Crystal  Symmetry  Case  Functional  Remark  Result
Nb<sub>2</sub>MoO<sub>8</sub>  P1, no. 1  -  r²SCAN  -  r²SCAN bandgap excluding SOC 2.33 eV
K2PbP4O12  I-4  -  r²SCAN  -  wavenumber of the most intense Raman band 1150 1/cm; percent of the area under the Raman spectrum due to the strongest band 22; scattering efficiency per unit path length and solid angle of the strongest Raman peak 58 ×10⁻⁹ per cm per sr; Raman efficiency summed over all modes 260 ×10⁻⁹ per cm per sr; mean ε<sub>∞</sub> 2.61
Pd(111)/LaInO<sub>3</sub>(100)  -  -  r²SCAN+rVV10  this method failed a lab check: a work of adhesion's change between two substrates  work of separation 1.58 J m-2; work of adhesion (capped at twice the metal surface energy) 1.58 J m-2; Young–Dupré contact angle 99 deg
Hf<sub>2</sub>MoAl<sub>3</sub>  R-3m, no. 166  -  r²SCAN  -  hyperbolic bandwidth 0.00 eV; average imaginary part of the interband relative permittivity (800–2500 nm) 39
Zr<sub>2</sub>NiAl<sub>2</sub>  C2/c, no. 15  -  r²SCAN  -  ħω_p 2.70 eV; rms Fermi velocity ⟨v_F²⟩^(1/2) 2.35 ×10⁵ m/s; product of resistivity and mean free path 16.9 ×10⁻¹⁶ Ω m²; minimum unscreened plasma frequency 2.01 eV; ω<sub>p</sub>,max 3.24 eV; ρ<sub>0λ</sub> along the best axis 11.7 ×10⁻¹⁶ Ω m²
ZrTiHf<sub>2</sub>O<sub>8</sub>  C222, no. 21  -  r²SCAN  -  computed band-gap energy 3.43 eV
Ni<sub>5</sub>Pt<sub>6</sub>P  Immm, no. 71  -  r²SCAN  -  heat of formation -0.14 eV atom⁻¹
Bi<sub>4</sub>As<sub>3</sub>Se  Pm, no. 6  -  r²SCAN+rVV10  -  bismuth 6s occupation number per atom 1.9; centroid of the occupied Bi 6s PDOS (E<sub>F</sub> = 0) -11.30 eV; bismuth 6p occupation number per atom 2.6; arsenic 4s occupation number per atom 1.8; centroid of the occupied As 4s PDOS (E<sub>F</sub> = 0) -11.04 eV; arsenic 4p occupation number per atom 3.6
HfIr2Zn  Fm-3m  -  HSE  -  average DOS within approximately ±0.2 eV of the Fermi level 0.061 states/eV per atom
La<sub>2</sub>IrPdC  P4/mmm, no. 123  -  r²SCAN  -  stiffness matrix element C<sub>11</sub> 171 GPa; stiffness matrix element C<sub>12</sub> 57.7 GPa; stiffness matrix element C<sub>13</sub> 43.5 GPa; stiffness matrix element C<sub>33</sub> 404 GPa; stiffness matrix element C<sub>44</sub> 14.2 GPa; stiffness matrix element C<sub>66</sub> 33.1 GPa
TlLa<sub>5</sub>Te<sub>4</sub>  I4/m, no. 87  -  r²SCAN+rVV10  -  wavelength of the reflectance dip 480 nm; R at the reflectance dip 19 %
MnPtSnO6  P42nm  -  r²SCAN+U shifted to the HSE06 gap  -  refractive index at 589 nm (E ⊥ c) 2.74; n (E ∥ c, λ = 589 nm) 2.89
CoNiInSb  Pmma, no. 51  -1.5% isotropic strain within the (100) plane  GGA-PBEsol  -  mean atomic volume 16.6 Å³/atom
Fe4Co3  R-3m  -  MEAM (force field)  -  mean atomic volume 11.6 Å³/atom
Fd-3m MgAl<sub>2</sub>O<sub>4</sub>(111)/Cmc2<sub>1</sub> Zn<sub>2</sub>PN<sub>3</sub>(100) interface  -  -  r²SCAN+rVV10 with HSE06 band edges  -  valence band step from Zn<sub>2</sub>PN<sub>3</sub> to MgAl<sub>2</sub>O<sub>4</sub> -1.14 eV; conduction band step from Zn<sub>2</sub>PN<sub>3</sub> to MgAl<sub>2</sub>O<sub>4</sub> 1.92 eV
ZnCd<sub>2</sub>Se<sub>3</sub>  Cc, no. 9  -  PET-OMat-S (machine-learned potential)  -  mean atomic volume 27.6 Å³/atom